Simulation summary

- TiV4Cr (P4/mmm): r²SCAN formation energy 0.03 eV/atom
- CaSc2O4 (Pnma), V_O migration, ion charge: -2, path: the easiest that leads in all three directions: r²SCAN on a learned potential's paths migration barrier in all three directions 1.45 eV
- Fe5Co2 (C2/m), uniaxial strain ε = +3% along [010]: GGA-PBEsol calculated band gap 0.00 eV
- Ba2H2BrCl (P4mm): r²SCAN mean Bader basin volume (Ba) 26.6 Å³, mean Bader basin volume (H) 12.3 Å³, mean Bader basin volume (Br) 36.4 Å³, mean Bader basin volume (Cl) 32.8 Å³
- Sc3Zr2Ni2 (C2/m): r²SCAN formation energy -0.26 eV/atom
- glassy (Ti0.84Te0.16)O2: r²SCAN+rVV10 (remark: a learned potential made the glass) mean Born charge (O) -2.60 e, mean Born charge (Te) 4.65 e, mean Born charge (Ti) 5.30 e
- Eu5Sn3S12 (Pmc21): r²SCAN mean Bader basin volume (Eu) 18.6 Å³, mean Bader basin volume (Sn) 15.3 Å³, mean Bader basin volume (S) 26.9 Å³
- Y2Os2Ge2B (C2/m): r²SCAN colour CIELAB (L*) 70, colour CIELAB (a*) -2, colour CIELAB (b*) -4, colour CIELAB (C*) 4